Simulation summary

Q: What does HSE06+D3 give for LiCuIn2Te4 (I-4)?
A: The E$_{f}$ is -0.51 eV atom⁻¹.